First-principles data

cubic Fe₄RhPd (space group F4̄3m) by r²SCAN → formation enthalpy -0.01 eV per atom
GaAl2In2BP6 (space group Cm) by AK13 → CBM effective mass 0.51 m_0
monoclinic CaAu₁₁Al (space group C2/m) by r²SCAN → density of states at the Fermi energy including spin-orbit interaction 0.28 per eV per atom
tetragonal LaRu₂Al₂B (space group P4/mmm) by linear response in r²SCAN → EPC constant λ 0.23
trigonal BaSb₂O₆ (space group P3̄1m), Co-on-Sb substitution by r²SCAN with HSE06 band edges (remark: further charges may be stable) → unpaired-spin count for q = +1 3, unpaired-spin count for q = 0 2, unpaired-spin count for q = -1 1, unpaired-spin count for q = -2 0.00
monoclinic Mg₁₆MnAl₁₂ (space group Cm) by r²SCAN → G 30.3 GPa, E 76.7 GPa, Poisson's ratio 0.27, density ρ 2.27 g/cm3, bulk modulus −V(∂P/∂V) 55.0 GPa, universal anisotropy index (5G_V/GR + KV/KR − 6) 0.28
orthorhombic K₄Zn₂SnGe (space group Amm2) by r²SCAN → electric field gradient (EFG) Vzz at zinc nuclei -13.3 ×10²¹ V/m², (Vxx − Vyy)/Vzz at the Zn site 0.26, absolute value of the nuclear quadrupole coupling constant of zinc 39.3 MHz, frequency of the uppermost Zn NQR line 11.6 MHz, electric field gradient (EFG) Vzz at tin nuclei -2.11 ×10²¹ V/m², (Vxx − Vyy)/Vzz at the Sn site 0.31
tetragonal TiTa₂Nb₂ (space group I4/mmm), (001)-oriented surface by r²SCAN → r²SCAN adsorption energy E_ads of molecularly adsorbed NH₃ -0.93 eV
Al(001) on top of Sr-ended orthorhombic perovskite-structured SrHfO₃(101) by r²SCAN+rVV10 → equilibrium interface separation deq 2.37 angstrom
orthorhombic LaNiRh (space group Imma) by r²SCAN (remark: metallic, and in good metals electrons carry most of the heat) → electronic part of the thermal conductivity at room temperature derived from the electrical resistivity via the W–F law 20 W m-1 K-1, Pugh's ratio B/G 3.96, longitudinal elastic wave velocity (vl) 4.24 km/s, S-wave velocity VS 1.84 km/s, Debye-averaged speed of sound 2.08 km/s, Debye characteristic temperature 239 K, minimum lattice thermal conductivity 0.66 W m-1 K-1
amorphous C₅₈H₃₂Si₁₀ (2.470 g/cc) by r²SCAN+rVV10 (remark: a learned potential made the glass; the glass is under strong stress; this method failed its lab check; its conductivities tend to be low) → AF thermal conductivity at 600 K 1.60 W m-1 K-1
orthorhombic Sc₂NiSi₆ (space group Cmmm), elements: metals by r²SCAN → lowest E_f (antisite pair) 2.45 eV
CuCd2AlS4 (space group I-4), temperature: 600, bands: hse06, carriers: holes, doping: 19 by strained cells' levels (r²SCAN, without spin-orbit coupling) → valence-band deformation potential 0.6 eV
trigonal Nb₁₅Si₄N₂₁ (space group P3m1) by r²SCAN → formation enthalpy -1.26 eV per atom
Ti(0001) deposited on Au(111) by r²SCAN+rVV10 → work of separation W_sep 4.47 J m-2, shortest nearest-neighbor distance across the interface 2.76 angstrom, ΔΦ (Ti relative to Au) -0.545 eV
monoclinic NaTiVF₆ (space group C2/c) by r²SCAN+U → volume magnetization μ0M 0.20 T
cubic VRuAs (space group F4̄3m) by HSE06 with spin–orbit coupling → σ/τ (undoped, 600 K) 0.00070 ×10¹⁸ per Ω m s, σ/τ (undoped, 900 K) 0.044 ×10¹⁸ per Ω m s
orthorhombic SrYb₂O₄ (space group Pnma) by r²SCAN → ΔE_hull 0.0 meV per atom, cohesion energy 5.81 eV per atom, density ρ 8.42 g/cm3, SOC-corrected formation energy -3.383 eV per atom; vs experiment: density = 8.42 g/cm³ (CaFe2O4 type, X-ray density, X-ray diffraction)
orthorhombic Ca₂ZnWN₄ (space group Pmn2₁) by r²SCAN shifted to the HSE06 gap → static refractive index n(0) 2.31, high-frequency dielectric constant ε∞ 5.34, RI at 589 nm 2.41, optical birefringence (λ → ∞) 0.089, 589 nm birefringence 0.121, Abbe coefficient 17
orthorhombic Ti₄AlGe₆Si (space group Pmm2) by r²SCAN → calculated band gap Eg 0.00 eV
orthorhombic Ti₂Rh₄SiGe (space group Cmmm) by HISS → lowest Γ-point phonon frequency excluding acoustic modes (imaginary reported as negative) 36.06 cm-1
FeAl/3C-SiC(001) by r²SCAN with HSE06 band edges (remark: this method failed its lab check) → electron injection barrier 0.63 eV, hole injection barrier 1.59 eV
triclinic K₂Mn(SO₄)₂·2H₂O (space group P1̄) by BLYP (remark: in its own antiferromagnetic order) → total magnetic moment per atom 0.00 μB per atom
triclinic CrVMoO₇ (space group P1̄), neutral O vacancy, site 2i at 0.21 0.05 0.6, O-rich by r²SCAN+U → Δμ_tot 2 μ_B